r²SCAN predicts that tetragonal MnRh2Si (P4/mmm) has a partial DOS of Rh 4d states at EF per eV and Rh atom of 0.21, a partial DOS of Mn 3d states at EF per eV and Mn atom of 0.097 and a partial DOS of Si 3p states at EF per eV and Si atom of 0.11.
r²SCAN gives monoclinic Ir3Te4S2 (C2/m) a partial DOS of Ir 5d states at EF per eV and Ir atom of 0.19, a partial DOS of Te 5s states at EF per eV and Te atom of 0.016, a partial DOS of Te 5p states at EF per eV and Te atom of 0.097 and a partial DOS of S 3p states at EF per eV and S atom of 0.20.
r²SCAN predicts that orthorhombic RhHoGe2 (Immm) has a partial DOS of Ho 5d states at EF per eV and Ho atom of 0.31, a partial DOS of Rh 4d states at EF per eV and Rh atom of 0.25, a partial DOS of Ge 4s states at EF per eV and Ge atom of 0.021 and a partial DOS of Ge 4p states at EF per eV and Ge atom of 0.16.
r²SCAN gives Hf6Zn5Ga (Immm) a partial DOS of Hf 5d states at EF per eV and Hf atom of 0.67, a partial DOS of Zn 3d states at EF per eV and Zn atom of 0.013, a partial DOS of Ga 4s states at EF per eV and Ga atom of 0.015 and a partial DOS of Ga 4p states at EF per eV and Ga atom of 0.16.
r²SCAN predicts that orthorhombic AlCu5Sc6 (Cmmm) has a partial DOS of Sc 3d states at EF per eV and Sc atom of 0.81, a partial DOS of Cu 3d states at EF per eV and Cu atom of 0.11 and a partial DOS of Al 3p states at EF per eV and Al atom of 0.49.
r²SCAN gives orthorhombic Rh2HfLa (Cmcm) a partial DOS of La 5d states at EF per eV and La atom of 0.57, a partial DOS of La 4f states at EF per eV and La atom of 0.069, a partial DOS of Hf 5d states at EF per eV and Hf atom of 0.54 and a partial DOS of Rh 4d states at EF per eV and Rh atom of 0.31.
r²SCAN gives Pd9Ag2Au (P4/mmm) a partial DOS of Pd 4d states at EF per eV and Pd atom of 1.33, a partial DOS of Ag 4d states at EF per eV and Ag atom of 0.069 and a partial DOS of Au 5d states at EF per eV and Au atom of 0.16.
r²SCAN gives hexagonal Mn12P7 (P-6) a partial DOS of Mn 3d states at EF per eV and Mn atom of 0.59 and a partial DOS of P 3p states at EF per eV and P atom of 0.11.
r²SCAN gives Sc5NiRh4 (P4/mmm) a partial DOS of Sc 3d states at EF per eV and Sc atom of 0.31, a partial DOS of Ni 3d states at EF per eV and Ni atom of 0.59 and a partial DOS of Rh 4d states at EF per eV and Rh atom of 0.29.
r²SCAN predicts that monoclinic Al2Ga12Zn5 (C2/m) has a partial DOS of Zn 3d states at EF per eV and Zn atom of 0.014, a partial DOS of Ga 4s states at EF per eV and Ga atom of 0.068, a partial DOS of Ga 4p states at EF per eV and Ga atom of 0.30 and a partial DOS of Al 3p states at EF per eV and Al atom of 0.26.
r²SCAN gives SrNi4SbAs2 (P4/mmm) a partial DOS of Sr 4d states at EF per eV and Sr atom of 0.28, a partial DOS of Ni 3d states at EF per eV and Ni atom of 0.83, a partial DOS of Sb 5s states at EF per eV and Sb atom of 0.067, a partial DOS of Sb 5p states at EF per eV and Sb atom of 0.38, a partial DOS of As 4s states at EF per eV and As atom of 0.023 and a partial DOS of As 4p states at EF per eV and As atom of 0.58.
r²SCAN gives cubic VNa8As4 (Fd-3m) a partial DOS of V 3d states at EF per eV and V atom of 1.24, a partial DOS of As 4s states at EF per eV and As atom of 0.012 and a partial DOS of As 4p states at EF per eV and As atom of 0.15.
r²SCAN predicts that ThRuAsN (P4/nmm) has a partial DOS of Th 6d states at EF per eV and Th atom of 0.053, a partial DOS of Th 5f states at EF per eV and Th atom of 0.033, a partial DOS of Ru 4d states at EF per eV and Ru atom of 0.65, a partial DOS of As 4s states at EF per eV and As atom of 0.016, a partial DOS of As 4p states at EF per eV and As atom of 0.14 and a partial DOS of N 2p states at EF per eV and N atom of 0.032.
r²SCAN predicts that tetragonal Y2CaSi2 (P4/mbm) has a partial DOS of Ca 3d states at EF per eV and Ca atom of 0.22, a partial DOS of Y 4d states at EF per eV and Y atom of 0.50 and a partial DOS of Si 3p states at EF per eV and Si atom of 0.15.
r²SCAN gives cubic trivanadium silicide a partial DOS of V 3d states at EF per eV and V atom of 1.41 and a partial DOS of Si 3p states at EF per eV and Si atom of 0.19.
r²SCAN gives orthorhombic In4Mg3 (Cmmm) a partial DOS of In 5s states at EF per eV and In atom of 0.097 and a partial DOS of In 5p states at EF per eV and In atom of 0.39.
r²SCAN predicts that monoclinic Ga2Zn8Ir (C2/m) has a partial DOS of Ir 5d states at EF per eV and Ir atom of 0.41, a partial DOS of Zn 3d states at EF per eV and Zn atom of 0.008, a partial DOS of Ga 4s states at EF per eV and Ga atom of 0.038 and a partial DOS of Ga 4p states at EF per eV and Ga atom of 0.39.
r²SCAN predicts that monoclinic GaCa2Ge3 (Cm) has a partial DOS of Ca 3d states at EF per eV and Ca atom of 0.31, a partial DOS of Ga 4s states at EF per eV and Ga atom of 0.079, a partial DOS of Ga 4p states at EF per eV and Ga atom of 0.25, a partial DOS of Ge 4s states at EF per eV and Ge atom of 0.054 and a partial DOS of Ge 4p states at EF per eV and Ge atom of 0.25.
r2SCAN+rVV10 predicts that La6SiSb2Te3 (C2/m) has a partial DOS of Te 5p states at EF per eV and Te atom of 0.061.
r²SCAN predicts that TiNbZnIn (Pmmm) has a partial DOS of Ti 3d states at EF per eV and Ti atom of 1.04, a partial DOS of Nb 4d states at EF per eV and Nb atom of 0.76, a partial DOS of Zn 3d states at EF per eV and Zn atom of 0.011, a partial DOS of In 5s states at EF per eV and In atom of 0.007 and a partial DOS of In 5p states at EF per eV and In atom of 0.15.
r²SCAN predicts that tetragonal Sn3CuPt4Ca2 (P-4m2) has a partial DOS of Ca 3d states at EF per eV and Ca atom of 0.31, a partial DOS of Pt 5d states at EF per eV and Pt atom of 0.40, a partial DOS of Cu 3d states at EF per eV and Cu atom of 0.13, a partial DOS of Sn 5s states at EF per eV and Sn atom of 0.048 and a partial DOS of Sn 5p states at EF per eV and Sn atom of 0.55.
r²SCAN gives Y2IrPd3Ge4 (P4mm) a partial DOS of Y 4d states at EF per eV and Y atom of 0.69, a partial DOS of Ir 5d states at EF per eV and Ir atom of 0.40, a partial DOS of Pd 4d states at EF per eV and Pd atom of 0.32, a partial DOS of Ge 4s states at EF per eV and Ge atom of 0.041 and a partial DOS of Ge 4p states at EF per eV and Ge atom of 0.40.
r²SCAN predicts that LaAuCd (P-62m) has a partial DOS of La 5d states at EF per eV and La atom of 1.32, a partial DOS of La 4f states at EF per eV and La atom of 0.17, a partial DOS of Au 5d states at EF per eV and Au atom of 0.058 and a partial DOS of Cd 4d states at EF per eV and Cd atom of 0.009.
r²SCAN predicts that orthorhombic NpEuN3 (Imma) has a partial DOS of Eu 5d states at EF per eV and Eu atom of 0.085, a partial DOS of Eu 4f states at EF per eV and Eu atom of 2.75, a partial DOS of Np 6d states at EF per eV and Np atom of 0.055, a partial DOS of Np 5f states at EF per eV and Np atom of 1.99 and a partial DOS of N 2p states at EF per eV and N atom of 0.27.
r²SCAN gives tetragonal SnZn4Au4 (I4/m) a partial DOS of Au 5d states at EF per eV and Au atom of 0.075, a partial DOS of Zn 3d states at EF per eV and Zn atom of 0.007, a partial DOS of Sn 5s states at EF per eV and Sn atom of 0.064 and a partial DOS of Sn 5p states at EF per eV and Sn atom of 0.48.
r²SCAN predicts that tetragonal ZnPt3Sr2Ge4 (P-4m2) has a partial DOS of Sr 4d states at EF per eV and Sr atom of 0.36, a partial DOS of Pt 5d states at EF per eV and Pt atom of 0.28, a partial DOS of Zn 3d states at EF per eV and Zn atom of 0.015, a partial DOS of Ge 4s states at EF per eV and Ge atom of 0.047 and a partial DOS of Ge 4p states at EF per eV and Ge atom of 0.43.
r²SCAN gives tetragonal Cu2AsSe4 (P-42m) a partial DOS of Cu 3d states at EF per eV and Cu atom of 0.72, a partial DOS of As 4s states at EF per eV and As atom of 0.032, a partial DOS of As 4p states at EF per eV and As atom of 0.082 and a partial DOS of Se 4p states at EF per eV and Se atom of 0.90.
r²SCAN gives orthorhombic Rh5Sr2As4 (Fmmm) a partial DOS of Sr 4d states at EF per eV and Sr atom of 0.25, a partial DOS of Rh 4d states at EF per eV and Rh atom of 0.54, a partial DOS of As 4s states at EF per eV and As atom of 0.024 and a partial DOS of As 4p states at EF per eV and As atom of 0.38.
r²SCAN predicts that ScHf2Zr (R3m) has a partial DOS of Sc 3d states at EF per eV and Sc atom of 1.12, a partial DOS of Hf 5d states at EF per eV and Hf atom of 1.08 and a partial DOS of Zr 4d states at EF per eV and Zr atom of 0.96.
r²SCAN predicts that tetragonal PdNiHf4 (P4/mcc) has a partial DOS of Hf 5d states at EF per eV and Hf atom of 0.72, a partial DOS of Ni 3d states at EF per eV and Ni atom of 0.40 and a partial DOS of Pd 4d states at EF per eV and Pd atom of 0.086.
r2SCAN+rVV10 predicts that rhombohedral AlAuSrBa (R3m) has a partial DOS of Ba 5d states at EF per eV and Ba atom of 0.87, a partial DOS of Sr 4d states at EF per eV and Sr atom of 0.63, a partial DOS of Au 5d states at EF per eV and Au atom of 0.076 and a partial DOS of Al 3p states at EF per eV and Al atom of 0.85.
r²SCAN gives orthorhombic Zn8PdIr2 (Immm) a partial DOS of Ir 5d states at EF per eV and Ir atom of 0.44, a partial DOS of Pd 4d states at EF per eV and Pd atom of 0.15 and a partial DOS of Zn 3d states at EF per eV and Zn atom of 0.008.